Compound, Space group, Method, Result, expt.
ReTeS, F-43m, DFT-r2SCAN, orientationally averaged clamped-ion permittivity 15.30, -
3R-molybdenum diselenide, R3m, DFT-r2SCAN, orientationally averaged clamped-ion permittivity 13.00; isotropic average of the static dielectric tensor 13.3; mean polar phonon frequency 37 meV; average phonon energy ⟨ħω⟩ 25 meV, "MoSe2 (2H, P63/mmc): electronic permittivity 17.1 (in the basal plane, infrared reflectivity); MoSe2 (P63/mmc): static permittivity 20 (in the basal plane)"
Ca3As2P, P-62m, r²SCAN+rVV10 and r²SCAN, orientationally averaged clamped-ion permittivity 8.49, -
Ag3PSe4, I-42m, r²SCAN+rVV10 and r²SCAN, orientationally averaged clamped-ion permittivity 8.89, -
Ru2Ge3, P-4c2, DFT-r2SCAN, orientationally averaged clamped-ion permittivity 23.10, -
TiGe2O6, C2/c, DFT-r2SCAN, orientationally averaged clamped-ion permittivity 3.70; isotropic average of the static dielectric tensor 10.7; mean polar phonon frequency 76 meV; average phonon energy ⟨ħω⟩ 52 meV, -